orthorhombic NdGeF in Cmcm by HSE06 (remark: 4f levels left out) → theoretical E<sub>gap</sub> 0.0 eV
Mo(Se<sub>0.375</sub>S<sub>0.625</sub>)<sub>2</sub> in P6<sub>3</sub>/mmc, random substitutional alloy by r2SCAN+rVV10 → enthalpy of formation -0.9 eV per atom
1T-silicon ditelluride by BEEF-vdW → enthalpy of formation 0.1 eV per atom
monoclinic Y<sub>4</sub>Ga<sub>2</sub>O in P2<sub>1</sub>/m, (011) facet by PBEsol → E<sub>surf</sub> 1.1 J/m^2
CsFe(SeO4)2 in P-3m1 by r2SCAN+U → V<sub>zz</sub>(Se) -7.69 ×10²¹ V/m², η<sub>Q</sub>(Se) 0.02
trigonal Rb<sub>2</sub>KGaCl<sub>6</sub> in P-3m1 by r2SCAN with spin–orbit coupling → spin-orbit-induced spin splitting in the valence band 0.00 meV, spin-splitting parameter α of the valence band 0.00 eV Å, spin splitting of the conduction band 0.00 meV, spin-splitting coefficient α<sub>CB</sub> 0.00 eV Å
monoclinic SrPbSn<sub>2</sub>Se<sub>4</sub> in P2/m by r2SCAN+rVV10 → valence-band separation E<sub>v1</sub> − E<sub>v2</sub> 1.60 eV
MgCr2O2(PO4)2 in Fddd by r2SCAN+U → N(E<sub>F</sub>) 0.090 per eV per atom
Hf4GaC3 in P63/mmc by r2SCAN → electronic DOS in a window of about ±0.4 eV centered on the Fermi energy 0.178 states/eV per atom
trigonal FeZrSbO<sub>6</sub> in P312 by r2SCAN+U → magnetic moment per atom 0.0 μ_B/atom
orthorhombic cesium vanadium trioxide in Pbcm by HSE06 → theoretical E<sub>gap</sub> 4.7 eV [lab value: optical gap = 3.4 eV (approximate absorption edge)]
BaNi2Al9 in P6/mmm by r2SCAN → average vibrational frequency of the barium atoms 78 cm⁻¹, average vibrational frequency of the nickel atoms 210 cm⁻¹, average vibrational frequency of the aluminum atoms 245 cm⁻¹